At the DFT (PBE) level, TaIrB2 (tantalum iridium boride) (space group Pnma) shows a unit cell volume (16 atoms) of 175.7 Å³.

At the DFT (r2SCAN) level, Sr2PtN2 (strontium platinum nitride) (space group I4/mmm) shows a unit cell volume (Z = 2) of 190.9 Å³.

According to PBE+D3(BJ), Na3AuI4 (sodium gold iodide) (space group R-3m) has a unit cell volume (hexagonal axes, 24 atoms) of 745.9 Å³ and a volume per atom of 31.08 Å³.

According to optB88-vdW, ZrTi3B2 (zirconium titanium boride) (space group Cm) has a unit cell volume of 167.9 Å³, a number of formula units Z of 2 and a volume per atom of 14.00 Å³.

According to DFT (PBEsol), Al2SnO5 (aluminum tin oxide) (space group Cmcm) has a unit cell volume of 353.7 Å³ and a number of atoms in the cell of 32.

According to DFT (PBE), TiTa3NbC5 (titanium tantalum niobium carbide) (space group Imm2) has a unit cell volume (20 atoms) of 220.9 Å³.

At the MACE-MPA-0 (machine-learned potential) level, Na2CdSnSe4 (space group I-42m) shows a unit cell volume (16 atoms) of 423.9 Å³.

According to DFT (r2SCAN), gallium nitride has a unit cell volume of 45.74 Å³ and a number of formula units Z of 2.

According to DFT (r2SCAN), the Ag-Pt-Al-Ga compound Ag2Pt2AlGa (space group Pm) has a unit cell volume of 188.2 Å³ and a number of formula units Z of 2.

According to DFT (r2SCAN), CaRhGeN (space group P4/nmm) has a unit cell volume (Z = 2) of 132.1 Å³ and a volume per atom of 16.51 Å³.

At the rigid-ion Morse (force field) level, MgTiO3 (space group R3m) shows a unit cell volume (hexagonal axes, Z = 3) of 171.1 Å³.

According to DFT (PBEsol), zincblende SnGe has a unit cell volume of 228.8 Å³ and a number of formula units Z of 4.

At the MACE-MPA-0 (machine-learned potential) level, Mo6Co (space group I4/mmm) shows a unit cell volume of 210.4 Å³ and a number of atoms in the cell of 14.

According to DFT (r2SCAN), cerium oxytelluride (space group I4/mmm) has a unit cell volume of 215.8 Å³ and a number of formula units Z of 2.

According to DFT (r2SCAN), molybdenum phosphide (space group P-6m2) has a unit cell volume (2 atoms) of 28.94 Å³.

According to r²SCAN+D4, LiAgF2 (lithium silver fluoride) (space group P6_3/mmc) has a unit cell volume (8 atoms) of 86.17 Å³.

According to DFT (r2SCAN), InNbS2 (space group P63/mmc) has a unit cell volume (Z = 2) of 167.4 Å³ and a volume per atom of 20.92 Å³.

According to DFT (r2SCAN), Rb4ClBr3 (space group Pm-3m) has a unit cell volume of 322.4 Å³ and a number of formula units Z of 1.

According to rev-vdW-DF2, TiSSe (space group Pmn2_1) has a unit cell volume (Z = 4) of 251.2 Å³.

At the DFT (r2SCAN) level, Ti4VIr5 (space group Pmmm) shows a unit cell volume (Z = 2) of 292.2 Å³.

At the revPBE level, rocksalt magnesium selenide (space group Fm-3m) shows a unit cell volume (8 atoms) of 170.5 Å³.

At the DFT (PBEsol) level, Co3InC (cobalt indium carbide) (space group Pm-3m) shows a unit cell volume of 53.99 Å³, a number of atoms in the cell of 5 and a volume per atom of 10.80 Å³.

According to PBE+D4, Ga2AsCl (space group Pmn2_1) (remark: doubtful: the cell's symmetry or starting geometry may have kept it from a lower structure) has a unit cell volume of 170.6 Å³ and a number of formula units Z of 2.

At the r²SCAN+U level, strontium cobaltite (space group P4_2/mnm) shows a unit cell volume of 228.4 Å³ and a number of atoms in the cell of 20.